## IrPTe (#61), missing Te atom, in the growth that favours it most
r2SCAN with HSE06 band edges results
remark: further charges may be stable
formation energy with Fermi level at valence band top (charge +1): 2.16 eV
formation energy with Fermi level at valence band top (charge 0): 3.02 eV
formation energy with Fermi level at valence band top (charge -1): 4.03 eV
formation energy with Fermi level at valence band top (charge -2): 5.56 eV
formation energy with Fermi level at valence band top (charge -3): 7.39 eV
formation energy with Fermi level at valence band top (charge -4): 9.43 eV

## gamma-Ca₂SiO₄, Li at the Ca position, site 4a at 0 0 0, in the growth that favours it most
r2SCAN with HSE06 band edges results
remark: further charges may be stable
formation energy with Fermi level at valence band top (charge +1): 2.32 eV
formation energy with Fermi level at valence band top (charge 0): 1.39 eV
formation energy with Fermi level at valence band top (charge -1): 3.14 eV

## CuLa₃GeS₇ (#173), antisite La on the Cu sublattice, in the growth that favours it most
r2SCAN with HSE06 band edges results
formation energy with Fermi level at valence band top (charge +2): -0.12 eV

## YPS4 (I41/acd), interstitial S, in the growth that favours it most
r2SCAN with HSE06 band edges results
remark: further charges may be stable
formation energy with Fermi level at valence band top (charge +2): -0.41 eV
formation energy with Fermi level at valence band top (charge +1): 0.51 eV
formation energy with Fermi level at valence band top (charge 0): 1.36 eV
formation energy with Fermi level at valence band top (charge -2): 6.36 eV

## cubic RuSe₂, H interstitial defect, in the growth that favours it most
r2SCAN with HSE06 band edges results
formation energy with Fermi level at valence band top (charge +1): 0.44 eV
formation energy with Fermi level at valence band top (charge 0): 1.69 eV

## Mg2SnGeP4 (I-4), Ge on Sn's site, in the growth that favours it most
r2SCAN with HSE06 band edges results
formation energy with Fermi level at valence band top (charge +2): 0.84 eV
formation energy with Fermi level at valence band top (charge 0): 0.08 eV
formation energy with Fermi level at valence band top (charge -1): 2.63 eV
formation energy with Fermi level at valence band top (charge -2): 5.35 eV

## ZnHgS₂ (#31), F at the S position, site 2a at 0 0.11 0.61, in the growth that favours it most
r2SCAN with HSE06 band edges results
formation energy with Fermi level at valence band top (charge +1): -0.26 eV
formation energy with Fermi level at valence band top (charge 0): 1.22 eV
formation energy with Fermi level at valence band top (charge -1): 2.06 eV

## TeOF2 (P21), O on F's site, site 2a at 0.3 0.08 0.17, in the growth that favours it most
r2SCAN+rVV10 with HSE06 band edges results
formation energy with Fermi level at valence band top (charge -1): 3.29 eV

## Zn₂Ge₂AsP₃ (#5), Li at the Zn position, in the growth that favours it most
r2SCAN with HSE06 band edges results
formation energy with Fermi level at valence band top (charge 0): 1.19 eV
formation energy with Fermi level at valence band top (charge -1): 1.22 eV

## ZnSr₂SbP (#11), missing Sb atom, in the growth that favours it most
r2SCAN+rVV10 with HSE06 band edges results
remark: further charges may be stable
formation energy with Fermi level at valence band top (charge +3): 2.24 eV
formation energy with Fermi level at valence band top (charge +2): 1.93 eV
formation energy with Fermi level at valence band top (charge +1): 1.89 eV
formation energy with Fermi level at valence band top (charge 0): 2.85 eV

## calcium ferrite-type In₂SrO₄, Co at the In position, site 4c at 0.08 0.25 0.89, in the growth that favours it most
r2SCAN with HSE06 band edges results
remark: further charges may be stable
formation energy with Fermi level at valence band top (charge +2): -1.26 eV
formation energy with Fermi level at valence band top (charge +1): -0.61 eV
formation energy with Fermi level at valence band top (charge 0): 1.06 eV
formation energy with Fermi level at valence band top (charge -1): 3.66 eV

## Hf₃O₃N₂ (#8), S at the N position, site 2a at 0.62 0 0.69, in the growth that favours it most
r2SCAN with HSE06 band edges results
formation energy with Fermi level at valence band top (charge 0): 3.65 eV
formation energy with Fermi level at valence band top (charge -1): 7.74 eV
formation energy with Fermi level at valence band top (charge -2): 11.36 eV
formation energy with Fermi level at valence band top (charge -3): 15.86 eV

## Ti3GeO8 (C222), Ge vacancy, in the growth that favours it most
r2SCAN with HSE06 band edges results
remark: further charges may be stable
formation energy with Fermi level at valence band top (charge +2): 4.18 eV
formation energy with Fermi level at valence band top (charge +1): 4.78 eV
formation energy with Fermi level at valence band top (charge 0): 5.80 eV
formation energy with Fermi level at valence band top (charge -1): 7.69 eV
formation energy with Fermi level at valence band top (charge -2): 9.82 eV
formation energy with Fermi level at valence band top (charge -4): 12.53 eV

## BeCN₂ (#122), S at the N position, in equilibrium with the phases into which the crystal would decompose
r2SCAN with HSE06 band edges results
formation energy with Fermi level at valence band top (charge +1): 0.46 eV
formation energy with Fermi level at valence band top (charge 0): 3.88 eV
formation energy with Fermi level at valence band top (charge -1): 6.30 eV
formation energy with Fermi level at valence band top (charge -2): 11.33 eV
formation energy with Fermi level at valence band top (charge -3): 16.52 eV

## Be₂GeSiAs₄ (#82), antisite Si on the Be sublattice, site 2a at 0 0 0, in the growth that favours it most
r2SCAN with HSE06 band edges results
remark: further charges may be stable
formation energy with Fermi level at valence band top (charge +2): -0.04 eV
formation energy with Fermi level at valence band top (charge +1): 1.09 eV
formation energy with Fermi level at valence band top (charge 0): 2.31 eV

## Sr2In2O5 (C2/m), Sn on In's site, in the growth that favours it most
r2SCAN with HSE06 band edges results
formation energy with Fermi level at valence band top (charge +1): -2.15 eV
formation energy with Fermi level at valence band top (charge 0): 0.86 eV

## Mg₂SrAs₂ (#164), Li at the Sr position, in the growth that favours it most
r2SCAN+rVV10 with HSE06 band edges results
formation energy with Fermi level at valence band top (charge 0): 1.41 eV
formation energy with Fermi level at valence band top (charge -1): 1.46 eV

## KGeO₅P (#33), N at the O position, site 4a at 0.11 0.81 0.53, in the growth that favours it most
r2SCAN with HSE06 band edges results
formation energy with Fermi level at valence band top (charge +1): 2.81 eV
formation energy with Fermi level at valence band top (charge 0): 3.05 eV
formation energy with Fermi level at valence band top (charge -1): 5.54 eV

## Ca₅BaTe₆ (#12), Li at the Ca position, site 2d at 0 0.5 0.5, in the growth that favours it most
r2SCAN+rVV10 with HSE06 band edges results
remark: further charges may be stable
formation energy with Fermi level at valence band top (charge 0): 1.13 eV
formation energy with Fermi level at valence band top (charge -1): 1.23 eV

## GaIn₂F₅ (#15), missing F atom, site 8f at 0.06 0.31 0.16, in the growth that favours it most
r2SCAN+rVV10 with HSE06 band edges results
formation energy with Fermi level at valence band top (charge +1): -0.53 eV
formation energy with Fermi level at valence band top (charge 0): 1.56 eV
formation energy with Fermi level at valence band top (charge -1): 3.14 eV

## Zn₄TeSe₃ (#160), Al at the Zn position, site 3a at 0 0 0, in the growth that favours it most
r2SCAN+rVV10 with HSE06 band edges results
formation energy with Fermi level at valence band top (charge +1): -0.61 eV
formation energy with Fermi level at valence band top (charge 0): 0.89 eV

## orthorhombic W₃Sc₂O₁₂, Sc interstitial, in the growth that favours it most
r2SCAN with HSE06 band edges results
remark: further charges may be stable
formation energy with Fermi level at valence band top (charge +3): -7.40 eV
formation energy with Fermi level at valence band top (charge +2): -3.89 eV
formation energy with Fermi level at valence band top (charge +1): 0.52 eV
formation energy with Fermi level at valence band top (charge 0): 5.82 eV

## YNa₂KSi₆O₁₅ (#74), antisite Na on the K sublattice, in the growth that favours it most
r2SCAN with HSE06 band edges results
formation energy with Fermi level at valence band top (charge +1): -1.23 eV
formation energy with Fermi level at valence band top (charge 0): 0.05 eV

## Ta₃LiO₈ (#15), Cl at the O position, site 8f at 0.15 0.05 0.06, in the growth that favours it most
r2SCAN with HSE06 band edges results
formation energy with Fermi level at valence band top (charge +1): -2.64 eV
formation energy with Fermi level at valence band top (charge 0): 1.86 eV
formation energy with Fermi level at valence band top (charge -1): 6.66 eV

## Mg₂B₂₄C (#118), H interstitial defect, in the growth that favours it most
r2SCAN with HSE06 band edges results
formation energy with Fermi level at valence band top (charge +1): 0.68 eV
formation energy with Fermi level at valence band top (charge 0): 3.03 eV
formation energy with Fermi level at valence band top (charge -1): 5.90 eV

## BaRh2Si9 (C2/c), Rh vacancy, site 4e at 0 0.57 0.25, in the growth that favours it most
r2SCAN with HSE06 band edges results
remark: further charges may be stable
formation energy with Fermi level at valence band top (charge +1): 3.12 eV
formation energy with Fermi level at valence band top (charge 0): 2.97 eV
formation energy with Fermi level at valence band top (charge -1): 3.31 eV

## Al₂Cu₂SeS₃ (#5), missing Cu atom, in the growth that favours it most
r2SCAN with HSE06 band edges results
formation energy with Fermi level at valence band top (charge 0): 0.87 eV
formation energy with Fermi level at valence band top (charge -1): 1.03 eV

## HfRu₂Si (#225), Ge at the Si position, in the growth that favours it most
r2SCAN with HSE06 band edges results
formation energy with Fermi level at valence band top (charge 0): -0.06 eV

## Ti₂HfCaO₇ (#2), antisite Hf on the Ca sublattice, site 2i at 0.25 0.5 0.5, in the growth that favours it most
r2SCAN with HSE06 band edges results
remark: further charges may be stable
formation energy with Fermi level at valence band top (charge +2): -7.12 eV
formation energy with Fermi level at valence band top (charge +1): -3.35 eV

## In₂Ba₂O₅ (#46), Mg at the In position, site 4b at 0.25 0.56 0.03, in the growth that favours it most
r2SCAN with HSE06 band edges results
remark: further charges may be stable
formation energy with Fermi level at valence band top (charge +1): 1.75 eV

## Fr2ZrW3O12 (C2), interstitial Zr, in the growth that favours it most
r2SCAN with HSE06 band edges results
formation energy with Fermi level at valence band top (charge +4): -7.89 eV
formation energy with Fermi level at valence band top (charge +3): -4.91 eV

## Ga₂GeTe (#122), antisite Ge on the Te sublattice, in the growth that favours it most
r2SCAN+rVV10 with HSE06 band edges results
remark: further charges may be stable
formation energy with Fermi level at valence band top (charge -1): 1.20 eV
formation energy with Fermi level at valence band top (charge -2): 1.33 eV